DFT results

[r2SCAN+rVV10] AuSbTe (P3m1): unit cell volume (Z = 1) = 75.72 Å³, volume per atom = 25.24 Å³
[HSE06] Ga3In2As5 (I-4m2): unit cell volume = 501.7 Å³, number of formula units Z = 2
[rigid-ion Morse (force field)] MgZn3GeO6 (R3m): unit-cell volume (hexagonal axes, 33 atoms) = 365.4 Å³
[LDA] GaCl2I (P-1): cell volume (Z = 2) = 234.2 Å³